At the r2SCAN meta-GGA level, Co3S4 (P-3m1) shows a volume of the unit cell of 210.7 Å³, a number of atoms in the cell of 14 and a volume per atom of 15.05 Å³.

At the r2SCAN meta-GGA level, orthorhombic HfPdP (Pnma) shows a volume of the unit cell (Z = 4) of 186.8 Å³.

At the r²SCAN+rVV10 level, orthorhombic AsP (Pnnm) shows a volume of the unit cell of 175.8 Å³ and a number of atoms in the cell of 8.

At the r2SCAN meta-GGA level, hexagonal CaLa₃Mg₅ (P6̄m2) shows a volume of the unit cell (Z = 5) of 1370 Å³ and a volume per atom of 30.45 Å³.

At the optB86b-vdW level, half-Heusler MnPdSb (F4̄3m) shows a volume of the unit cell (Z = 4) of 234.7 Å³.

At the r²SCAN+rVV10 level, monoclinic Hg₇Cd₂₄NbTe₃₂ (Cm) shows a volume of the unit cell of 4431 Å³ and a number of atoms in the cell of 128.

According to HSE06 hybrid DFT, rhombohedral InSbO₃ (R3m) has a volume of the unit cell (hexagonal axes, Z = 3) of 237.9 Å³ and a volume per atom of 15.86 Å³.

According to SevenNet-0+D3(BJ) (machine-learned potential), triclinic C₆H₁₂Cl₂HgN₄O₃ (P1̄) has a volume of the unit cell (56 atoms) of 587.0 Å³.

At the r²SCAN+rVV10 level, monoclinic Co(OH)₂ (C2/m) shows a volume of the unit cell (Z = 8) of 357.6 Å³.

According to DFT (PBEsol), CsZnP (P-6m2) has a volume of the unit cell of 81.99 Å³ and a number of formula units Z of 1.

At the r2SCAN meta-GGA level, NbO2 (P21/c) shows a volume of the unit cell (12 atoms) of 140.6 Å³.

According to r²SCAN+rVV10, ZrNiBi (F-43m) has a volume of the unit cell (12 atoms) of 240.4 Å³.

At the DFT (PBEsol) level, cubic LiTiPtTl (F4̄3m) shows a volume of the unit cell (16 atoms) of 255.7 Å³ and a volume per atom of 15.98 Å³.

At the DFT (PBEsol) level, rhombohedral Li₃In₂ (R3̄m) shows a volume of the unit cell (hexagonal axes) of 276.5 Å³, a number of formula units Z of 3 and a volume per atom of 18.43 Å³.

At the PET-OMAD-S (machine-learned potential) level, orthorhombic CaCu₂Pd₂Zn₂ (Imm2) shows a volume of the unit cell of 212.0 Å³ and a number of formula units Z of 2.

At the r2SCAN meta-GGA level, cubic Sc₂ZnGa (Fm3̄m) shows a volume of the unit cell (16 atoms) of 295.6 Å³.

According to DFT (PBE), dimorphite (As4S3) (Pnma) has a volume of the unit cell of 967.1 Å³ and a number of formula units Z of 4.

At the DFT (PBEsol) level, PtAgCu2 (P2/m) shows a volume of the unit cell of 55.05 Å³, a number of atoms in the cell of 4 and a volume per atom of 13.76 Å³.

According to DFT-LDA, monoclinic TaGaB (P2₁/m) has a volume of the unit cell (Z = 2) of 72.90 Å³.

At the HSE06 hybrid DFT level, rhombohedral IrRu₆ (R3̄m) shows a volume of the unit cell (hexagonal axes, 21 atoms) of 280.6 Å³.

According to DFT (PBEsol), hexagonal La₆CuAgAl₆Si₄ (P6̄2m) has a volume of the unit cell (18 atoms) of 390.4 Å³ and a volume per atom of 21.69 Å³.

At the SevenNet-0 (machine-learned potential) level, monoclinic Ta₃Nb₂C₅ (C2/m) shows a volume of the unit cell of 226.6 Å³, a number of formula units Z of 2 and a volume per atom of 11.33 Å³.

According to r2SCAN meta-GGA, MnInAl2 (P4/nmm) has a volume of the unit cell of 146.6 Å³, a number of atoms in the cell of 8 and a volume per atom of 18.33 Å³.

At the DFT (PBEsol) level, orthorhombic Zr₄RuCu (Cmmm) shows a volume of the unit cell of 223.1 Å³, a number of atoms in the cell of 12 and a volume per atom of 18.59 Å³.

At the r2SCAN meta-GGA level, PrPtSn (F-43m) shows a volume of the unit cell (12 atoms) of 314.9 Å³.

According to PET-MAD-S 1.6 (machine-learned potential), orthorhombic InGaB₂P₄ (Amm2) has a volume of the unit cell of 268.0 Å³, a number of formula units Z of 2 and a volume per atom of 16.75 Å³.

At the r2SCAN meta-GGA level, CsCuO2 (Cmcm) shows a volume of the unit cell (16 atoms) of 350.7 Å³.

At the r2SCAN meta-GGA level, tetragonal MgCuIn₄ (I4/mcm) shows a volume of the unit cell (Z = 4) of 530.6 Å³ and a volume per atom of 22.11 Å³.

According to PET-OMat-S (machine-learned potential), rhombohedral In₆Al₂Sb₃As₅ (R3m) has a volume of the unit cell (hexagonal axes, 48 atoms) of 1467 Å³.

At the r2SCAN meta-GGA level, monoclinic CuHgF₇ (C2/c) shows a volume of the unit cell (36 atoms) of 563.4 Å³.

According to DFT (PBE), DyCo4B4 (P42/nmc) has a volume of the unit cell of 174.4 Å³ and a number of atoms in the cell of 18.

At the MACE-MPA-0 (machine-learned potential) level, orthorhombic In₂Al₂As₃Sb (Amm2) shows a volume of the unit cell (16 atoms) of 444.8 Å³.